Simulation summary

Bi2Li9Sb in No. 71 / DFT-PBEsol / Hill shear modulus: 24.66 GPa / E_VRH: 58.54 GPa / maximum zone-centre vibrational frequency of the computational cell: 390.2 cm-1 / enthalpy of mixing ΔH_mix from the Fm-3m end members Li3Sb and Li3Bi: 1.159 meV atom⁻¹ / VRH Poisson's ratio: 0.187 / longitudinal sound velocity v_l (polycrystalline): 3.711 km/s